Computed values

compound & space group & method & result \\
\hline
O$_{2}$Zr$_{5}$ & #15 & r²SCAN & O-site V$_{zz}$ 0.78 ×10²¹ V/m²; EFG asymmetry (O) 0.94; O NQCC (absolute value) 0.484 MHz; highest-frequency O NQR line 0.129 MHz \\
LiNp$_{2}$RbS$_{4}$ & #63 & r²SCAN & Rb-site V$_{zz}$ -1.69 ×10²¹ V/m²; EFG asymmetry (Rb) 0.28; Rb NQCC (absolute value) 5.46 MHz; highest-frequency Rb NQR line 2.76 MHz; Li-site V$_{zz}$ -0.069 ×10²¹ V/m²; EFG asymmetry (Li) 0.10 \\
B$_{4}$Fe$_{3}$Rh$_{2}$Y$_{2}$ & #69 & r²SCAN & Y-site V$_{zz}$ -9.01 ×10²¹ V/m²; EFG asymmetry (Y) 0.26; Rh-site V$_{zz}$ 7.30 ×10²¹ V/m²; EFG asymmetry (Rh) 0.03; B-site V$_{zz}$ 0.80 ×10²¹ V/m²; EFG asymmetry (B) 0.52 \\
Mn$_{6}$Si$_{6}$Ti & #191 & r²SCAN & Ti-site V$_{zz}$ -0.84 ×10²¹ V/m²; EFG asymmetry (Ti) 0.00; Ti NQCC (absolute value) 5.00 MHz; highest-frequency Ti NQR line 1.07 MHz; Mn-site V$_{zz}$ -6.75 ×10²¹ V/m²; EFG asymmetry (Mn) 0.34 \\
AlO$_{4}$W & #65 & r2SCAN+U & Al-site V$_{zz}$ 1.13 ×10²¹ V/m²; EFG asymmetry (Al) 0.98; Al NQCC (absolute value) 4.02 MHz; highest-frequency Al NQR line 1.07 MHz; W-site V$_{zz}$ 4.91 ×10²¹ V/m²; EFG asymmetry (W) 0.46 \\
Ge$_{2}$PdY$_{3}$Zn$_{3}$ & #189 & r²SCAN & Zn-site V$_{zz}$ -4.53 ×10²¹ V/m²; EFG asymmetry (Zn) 0.47; Zn NQCC (absolute value) 13.4 MHz; highest-frequency Zn NQR line 3.85 MHz; Ge-site V$_{zz}$ -9.39 ×10²¹ V/m²; EFG asymmetry (Ge) 0.00 \\
Cu$_{2}$HfIn$_{2}$Pt$_{2}$Zr & #115 & r²SCAN & Hf-site V$_{zz}$ 1.19 ×10²¹ V/m²; EFG asymmetry (Hf) 0.00; Hf NQCC (absolute value) 97.2 MHz; highest-frequency Hf NQR line 20.8 MHz; Zr-site V$_{zz}$ -0.46 ×10²¹ V/m²; EFG asymmetry (Zr) 0.00 \\
Ga$_{4}$Ir$_{2}$LaY & #38 & r²SCAN & La-site V$_{zz}$ 7.14 ×10²¹ V/m²; La NQCC (absolute value) 35.5 MHz; highest-frequency La NQR line 7.46 MHz; Y-site V$_{zz}$ -10.1 ×10²¹ V/m²; EFG asymmetry (Y) 0.97 \\
AlNiPd$_{2}$ & #139 & r²SCAN & Pd-site V$_{zz}$ 5.06 ×10²¹ V/m²; EFG asymmetry (Pd) 0.00; Pd NQCC (absolute value) 80.8 MHz; highest-frequency Pd NQR line 24.2 MHz; Ni-site V$_{zz}$ 0.40 ×10²¹ V/m²; EFG asymmetry (Ni) 0.68 \\
d-type potassium copper trifluoride & - & r2SCAN+U & K-site V$_{zz}$ -0.09 ×10²¹ V/m²; EFG asymmetry (K) 0.00; K NQCC (absolute value) 0.132 MHz; highest-frequency K NQR line 0.066 MHz; Cu-site V$_{zz}$ -21.9 ×10²¹ V/m²; EFG asymmetry (Cu) 0.56 \\
BaBr$_{8}$MnSn$_{2}$ & #2 & r2SCAN+U+rVV10 & Ba-site V$_{zz}$ -9.34 ×10²¹ V/m²; EFG asymmetry (Ba) 0.10; Ba NQCC (absolute value) 53.3 MHz; highest-frequency Ba NQR line 26.7 MHz; Mn-site V$_{zz}$ -1.84 ×10²¹ V/m²; EFG asymmetry (Mn) 0.91 \\
BRh$_{2}$ & #43 & r²SCAN & B-site V$_{zz}$ 0.39 ×10²¹ V/m²; EFG asymmetry (B) 0.66; B NQCC (absolute value) 0.387 MHz; highest-frequency B NQR line 0.207 MHz \\
Zr3Te & P42/n & r²SCAN & Te-site V$_{zz}$ 3.36 ×10²¹ V/m²; EFG asymmetry (Te) 0.92 \\
Sc4TiN5 & I4/mmm & r²SCAN & Ti-site V$_{zz}$ -5.07 ×10²¹ V/m²; EFG asymmetry (Ti) 0.00; Ti NQCC (absolute value) 30.3 MHz; highest-frequency Ti NQR line 6.49 MHz \\
BGa$_{2}$Pd$_{8}$ & #12 & r²SCAN & Ga-site V$_{zz}$ 2.67 ×10²¹ V/m²; EFG asymmetry (Ga) 0.88; Ga NQCC (absolute value) 11.0 MHz; highest-frequency Ga NQR line 6.18 MHz; B-site V$_{zz}$ 1.24 ×10²¹ V/m²; EFG asymmetry (B) 0.47 \\
CoPt$_{9}$Rh$_{2}$ & #123 & r²SCAN & Co-site V$_{zz}$ -2.32 ×10²¹ V/m²; EFG asymmetry (Co) 0.00; Co NQCC (absolute value) 23.6 MHz; highest-frequency Co NQR line 5.06 MHz \\
CmPSe$_{4}$ & #2 & r2SCAN+rVV10 & P-site V$_{zz}$ -1.66 ×10²¹ V/m²; EFG asymmetry (P) 0.48 \\
Mn$_{2}$NiSe$_{4}$ & #227 & r²SCAN & Ni-site V$_{zz}$ 0.00 ×10²¹ V/m²; Mn-site V$_{zz}$ 0.21 ×10²¹ V/m²; EFG asymmetry (Mn) 0.00; Mn NQCC (absolute value) 1.70 MHz; highest-frequency Mn NQR line 0.509 MHz; Se-site V$_{zz}$ 2.16 ×10²¹ V/m² \\
Au$_{2}$Ba$_{2}$Cu & #12 & r²SCAN & Cu-site V$_{zz}$ 5.33 ×10²¹ V/m²; EFG asymmetry (Cu) 0.14; Cu NQCC (absolute value) 28.4 MHz; highest-frequency Cu NQR line 14.2 MHz \\
BiN2F5 & Immm & r2SCAN+rVV10 & Bi-site V$_{zz}$ 70.1 ×10²¹ V/m²; EFG asymmetry (Bi) 0.03; Bi NQCC (absolute value) 715 MHz; highest-frequency Bi NQR line 119 MHz; N-site V$_{zz}$ -11.4 ×10²¹ V/m²; EFG asymmetry (N) 0.01 \\
Ga$_{3}$Mn$_{3}$V$_{2}$ & #71 & r²SCAN & V-site V$_{zz}$ 1.84 ×10²¹ V/m²; EFG asymmetry (V) 0.60; V NQCC (absolute value) 2.31 MHz; highest-frequency V NQR line 0.476 MHz \\
Tl5NbS4Cl2 & Amm2 & r2SCAN+rVV10 & Nb-site V$_{zz}$ 0.79 ×10²¹ V/m²; EFG asymmetry (Nb) 0.19; Nb NQCC (absolute value) 6.13 MHz; highest-frequency Nb NQR line 1.02 MHz; Cl-site V$_{zz}$ -2.81 ×10²¹ V/m²; EFG asymmetry (Cl) 0.38 \\
Ge$_{2}$Hf$_{6}$Ni & #189 & r²SCAN & Ni-site V$_{zz}$ 9.00 ×10²¹ V/m²; EFG asymmetry (Ni) 0.00; Ni NQCC (absolute value) 35.3 MHz; highest-frequency Ni NQR line 17.6 MHz; Ge-site V$_{zz}$ 4.38 ×10²¹ V/m²; EFG asymmetry (Ge) 0.00 \\
HfNiRhAu & Pmmm & r²SCAN & Ni-site V$_{zz}$ -2.86 ×10²¹ V/m²; EFG asymmetry (Ni) 0.50 \\